crystal  space group  case  functional  remark  electron effective mass [electron masses]
Ba4SbAsCl2  P2/m  -  r2SCAN+rVV10  -  0.46
C6H4ClNO2  P-1, triclinic  under 1.5 GPa pressure  DFT-LDA  -  1.37
BaAl2Zr2O8  P-3, trigonal  -  LAK  -  0.54
Cd3SbBr3  Pm, monoclinic  -  r2SCAN meta-GGA  -  0.19
Rb3NbPo2Se2  Fmm2, orthorhombic  -  r2SCAN+rVV10  -  1.10
C9H6FNO2  P21/c  -  r2SCAN+rVV10  -  12.00
InGa3P2Sb2  C2, monoclinic  -  r2SCAN+SOC  -  0.06
RbKP3  Fmmm, orthorhombic  -  r2SCAN+rVV10  -  0.70
Ba2AuAlO4  P4/mmm  -  DFT-LDA  doubtful  1.01
CuMg2GaTe4  I-42m, tetragonal  -  DFT (PBEsol)  doubtful  0.11
CsAu(IO3)4  C2, monoclinic  -  r2SCAN meta-GGA  -  5.80
Ba2ScNbO6  Amm2, orthorhombic  -  DFT-LDA  doubtful  1.04
Sr2Cu(AsO4)2  C2/m, monoclinic  -  r2SCAN meta-GGA  -  9.30
Cd3ZnS3Se  R3m, rhombohedral  -  GLLB-SC  -  0.15
YbSnBr4  P2/m, monoclinic  -  r2SCAN+rVV10  -  0.85
Cd3AsCl3  Pm, monoclinic  -  HSE06 hybrid DFT  -  0.22
CaLa2TiO6  R3, rhombohedral  -  r2SCAN meta-GGA  doubtful  1.91
Ba2Mg2Bi3  C2/m, monoclinic  -  r2SCAN+rVV10  -  0.30
Cu2BeSnTe4  I-4, tetragonal  -  r2SCAN+rVV10  -  0.22
Sr2NiSbO6  I4/m, tetragonal  -  r2SCAN+U  -  2.30
LaYSe3  Pnma, orthorhombic  -  r2SCAN+rVV10  -  0.44
C20H10F6  C2/c, monoclinic  -  r2SCAN+rVV10  -  5.10
Ba5Sb8S17  C2/c  -  r2SCAN+rVV10  -  0.91
AcCuSeO6  P312  -  r2SCAN meta-GGA  -  1.47